[N12] Al2InAsPSb [C2]: calculated electronic band gap = 0.6 eV
[DFT-HSE06] Sc2Zr5O10Se2S [R3m]: calculated electronic band gap = 1.8 eV
[PBEsol+DMFT] Pd5Ba6O15 [R32]: calculated electronic band gap = 1.6 eV
[DFT-r2SCAN] Sc5Sb4Te [Immm]: calculated electronic band gap = 0.0 eV